| compound | space group | method | magnetic moment [μB per formula unit] |
|---|---|---|---|
| monoclinic Y$_6$IrTe$_5$ | C2/m | r2SCAN+rVV10 | 0.92 |